DFT results

Am3N2 (P-3m1)
functional: r2SCAN+rVV10
distance to the convex hull: 0.0 meV/atom
cohesion energy: 4.65 eV atom⁻¹
density of states at the Fermi level: 0.69 per eV per atom
bare Sommerfeld coefficient: 8.10 mJ/(mol K²)
ρ_calc: 12.97 g/cc
formation energy with SOC: -1.216 eV atom⁻¹

RhPtCu (P3m1, #156)
functional: r²SCAN
distance to the convex hull: 70 meV/atom
cohesion energy: 5.06 eV atom⁻¹
density of states at the Fermi level: 0.92 per eV per atom
bare Sommerfeld coefficient: 6.51 mJ/(mol K²)
ρ_calc: 14.58 g/cc
formation energy with SOC: -0.048 eV atom⁻¹

TiRhIrIn (I4̄m2, #119)
functional: r²SCAN
distance to the convex hull: 20 meV/atom
cohesion energy: 5.64 eV atom⁻¹
density of states at the Fermi level: 0.28 per eV per atom
bare Sommerfeld coefficient: 2.60 mJ/(mol K²)
ρ_calc: 12.2 g/cc
formation energy with SOC: -0.721 eV atom⁻¹

La5GeS5 (C2/m)
functional: r2SCAN+rVV10
distance to the convex hull: 80 meV/atom
cohesion energy: 5.87 eV atom⁻¹
density of states at the Fermi level: 0.25 per eV per atom
bare Sommerfeld coefficient: 6.4 mJ/(mol K²)
ρ_calc: 4.87 g/cc

Sr₈PdPt₂ (C2/m, #12)
functional: r²SCAN
distance to the convex hull: 29 meV/atom
cohesion energy: 3.22 eV atom⁻¹
density of states at the Fermi level: 0.51 per eV per atom
bare Sommerfeld coefficient: 13.1 mJ/(mol K²)
ρ_calc: 4.52 g/cc
formation energy with SOC: -0.487 eV atom⁻¹

CaPd₆Ga₁₂ (R3̄m, #166)
functional: r²SCAN
distance to the convex hull: 51 meV/atom
cohesion energy: 3.69 eV atom⁻¹
density of states at the Fermi level: 0.20 per eV per atom
bare Sommerfeld coefficient: 8.7 mJ/(mol K²)
ρ_calc: 7.77 g/cc

MgNi₃Ga₂ (P6₃/mmc, #194)
functional: r²SCAN
distance to the convex hull: 6 meV/atom
cohesion energy: 3.92 eV atom⁻¹
density of states at the Fermi level: 0.34 per eV per atom
bare Sommerfeld coefficient: 4.86 mJ/(mol K²)
ρ_calc: 7.29 g/cc

Ba2Zn7Ga (P-4m2)
functional: r²SCAN
distance to the convex hull: 73 meV/atom
cohesion energy: 1.96 eV atom⁻¹
density of states at the Fermi level: 0.66 per eV per atom
bare Sommerfeld coefficient: 15.6 mJ/(mol K²)
ρ_calc: 6.06 g/cc